Simulation summary

With r2SCAN+rVV10 with HSE06 band edges, we obtain for Cd on Se's site in Mg2CdSe3 [Cc] (site 4a at 0.37 0.09 0.12) a trap level E_t − E_v (3+/2+) of 0.01 eV, a trap depth E_c − E_t (3+/2+) of 2.87 eV, a trap level E_t − E_v (2+/+) of 1.75 eV, a trap depth E_c − E_t (2+/+) of 1.14 eV, a trap level E_t − E_v (+/0) of 1.81 eV and a trap depth E_c − E_t (+/0) of 1.07 eV.

Calculations on a substitutional Ni impurity at the Y site in YOF [Pnma] with DFT-HSE06 yield a trap level E_t − E_v (0/-) of 1.97 eV, a trap depth E_c − E_t (0/-) of 4.68 eV, a trap level E_t − E_v (-/2-) of 4.66 eV and a trap depth E_c − E_t (-/2-) of 1.99 eV.

Calculations on CeAg₃As₂ [P-3m1] with DFT-PBEsol yield a spin polarization near the Fermi level of 86.44 % and a maximum site-projected spin moment of 0.801 μB.

With DFT-HSE06, we obtain for Na₂CuAuTe₂ [P-6m2] a calculated VBM–CBM gap of 0.16 eV.

With r2SCAN+rVV10 with HSE06 band edges, we obtain for the NaErS₂(0001)/MgGeN₂(100) heterointerface (remark: 4f levels left out) a VBO (film − the substrate) of 1.54 eV and a CBO (film − the substrate) of 0.515 eV.

Calculations on Ac₂In(SH)S₄ [Cmc2₁] with r2SCAN shifted to the HSE06 gap yield a calculated optical absorption onset relative to E_g of 0.28 eV, an absorption threshold for vertical transitions at α = 10 μm⁻¹ of 3.77 eV, an absorption coefficient at 589 nm from direct transitions of 0.00 per μm and a theoretical maximum power conversion efficiency of a 0.5 μm thick solar cell from direct absorption of 10.2 %.

With DFT-r2SCAN, we obtain for PtAu₁₄Zn [Amm2] a Pt 5d projected DOS at the Fermi level (states/eV per Pt atom) of 0.24, an Au 5d projected DOS at the Fermi level (states/eV per Au atom) of 0.066 and a Zn 3d projected DOS at the Fermi level (states/eV per Zn atom) of 0.003.

With MACE-MPA-0 (machine-learned potential), we obtain for LiHTe [P2₁/m] (remark: doubtful: it relaxed to a cell whose proportions differ from the given one's by over 8%) a cell volume per atom of 20.3 Å³/atom.

With SOGGA, we obtain for BaTa2O6 [P4/mmm] a lowest zone-centre optic mode frequency (negative when imaginary) of 68.41 1/cm.

Calculations on Ra2CeIrO6 [Fm-3m] with DFT-r2SCAN yield a nearest-neighbour bond length d(Ir–O) of 2.01 Å, a nearest-neighbour bond length d(Ce–O) of 2.24 Å and a nearest-neighbour bond length d(Ra–O) of 3.01 Å.

With DFT-HSE06, we obtain for N substituting for O (next to 1 Si) in SnGeSi2O8 [P-4] (1 in 16) a calculated ε(lowest unoccupied) − ε(highest occupied) of 3.218 eV, a total spin magnetic moment of the cell of 1 μB and a maximum site-projected spin moment of 0.598 μB.

Calculations on the HfN(100)/NdHg(110) interface with r2SCAN+rVV10 yield a work of separation of 1.92 J/m², a shortest nearest-neighbor distance across the interface of 2.75 Å and a work function of the film minus that of the substrate of -1.26 eV.

Calculations on GaCrV3Se8 [R3m] with DFT-r2SCAN yield a root mean square atomic displacement (Ga, ∥ c, 298 K) of 0.087 Å, a square root of the mean-square displacement (MSD) of Ga along an axis normal to c at 298 K of 0.086 Å, a root mean square atomic displacement (Cr, ∥ c, 298 K) of 0.082 Å, a square root of the mean-square displacement (MSD) of Cr along an axis normal to c at 298 K of 0.088 Å, a root mean square atomic displacement (V, ∥ c, 298 K) of 0.097 Å and a square root of the mean-square displacement (MSD) of V along an axis normal to c at 298 K of 0.084 Å.

With DFT-r2SCAN, we obtain for TiMn4Sn [F-43m] an elastic constant C11 of 125 GPa, an elastic constant C12 of 22.6 GPa and an elastic constant C44 of 70.6 GPa.

With r2SCAN shifted to the HSE06 gap, we obtain for PrCo(CN)₆ [P6₃/mmc] a long-wavelength limit of the optical refractive index n_∞ of 1.54, a high-frequency dielectric constant ε_∞ of 2.38, a refractive index at 589 nm of 1.56, a long-wavelength birefringence of 0.019, a birefringence at 589 nm of 0.021 and an Abbe number (ν_d) of 37.

Calculations on Sc₃Si₂ [P4/mbm] with r2SCAN+rVV10 yield a density of 3.29 g/cm³, a formation energy ΔE_cp relative to the most competing phases of 54 meV/atom, a crystal binding energy relative to isolated atoms of 5.24 eV atom⁻¹ and a DOS at E_F of 0.76 per eV per atom.

Calculations on KRuO₃ [P2₁/c] with OFR2 (remark: doubtful) yield a net magnetic moment μ of 0.20 μB per atom.

With PET-MAD-S 1.6 (machine-learned potential), we obtain for LiLuTe₂ [R-3m] a cell volume per atom of 27.3 Å³/atom.

Calculations on Ba₂OAtF [C2/m] with r2SCAN+rVV10 yield an average electron effective mass of 0.38 mₑ.

With SevenNet-0 (machine-learned potential), we obtain for Ni₅Al₂ [R-3m] a lowest zone-centre optic mode frequency (negative when imaginary) of 114.6 1/cm.

Calculations on AgCuCdSiS₄(1 1 2) surface [I-4] (S-terminated, with 2 S beneath and, on the other side, S-terminated, with AgCuCdSi beneath) with DFT-r2SCAN yield a mean E_surf of 0.54 J/m² and an isotropic part of the mean tensile surface stress of 0.2 N/m.

With DFT-r2SCAN, we obtain for KLiU₂S₅ [I4/mcm] a ΔE_hull of 6 meV/atom, a crystal binding energy relative to isolated atoms of 4.88 eV atom⁻¹, a density of 5.54 g/cm³ and an energy of formation including the spin-orbit interaction of -1.759 eV atom⁻¹.

Calculations on Sr₄AsSbBr₂ [P2/m] with B1WC yield a calculated VBM–CBM gap of 1.76 eV.

With DFT-r2SCAN, we obtain for Gd₂GeO₅ [C2/c] (calculated at 300 K) a κ_lat of 2.6 W m-1 K-1, a κ_lat without phonon-isotope scattering of 2.6 W m-1 K-1, a phonon thermal conductivity for a grain size of 100 nm of 2.0 W m-1 K-1, a thermal diffusivity of the lattice of 1.2 mm²/s, a heat capacity at constant volume (C_v) of 2.22 MJ/(m³ K) and a heat-capacity-weighted anharmonic linewidth (% of frequency) of 2.4.